{"formula": "rhombohedral ordered CdS0.2Se0.2Te0.6", "sg": "R3m", "case": "+1.6% uniaxial strain parallel to [0001]", "xc": "Stillinger-Weber (force field)", "remark": "without LO-TO splitting", "highest zone-center phonon [cm⁻¹]": 337}